Simulation summary

With r²SCAN, we obtain for NaV2F7 (Cmmm, orthorhombic) a total magnetic moment per formula unit of 0.00 μB.
Calculations on HfTa2Co2CuInSnGe (P3m1, trigonal) with r²SCAN yield a total magnetic moment per formula unit of 0.00 μB.